Simulation summary

At the r2SCAN level, Y5Rh4Ge10 (P4/mbm) (remark: metallic, and in good metals electrons carry most of the heat) shows a Pugh's ductility index (B/G) of 2.07, a speed of longitudinal sound waves of 5.12 km/s, a transverse sound velocity of 2.78 km/s, a Debye sound velocity v_D of 3.10 km/s, a characteristic Debye temperature Θ of 346 K and a theoretical minimum κ_L of 0.83 W/mK.

According to r²SCAN+rVV10, C5H5CoN5O3 (P-1) has a Pugh's ductility index (B/G) of 2.26, a speed of longitudinal sound waves of 4.61 km/s, a transverse sound velocity of 2.43 km/s, a Debye sound velocity v_D of 2.72 km/s, a characteristic Debye temperature Θ of 382 K and a theoretical minimum κ_L of 1.2 W/mK.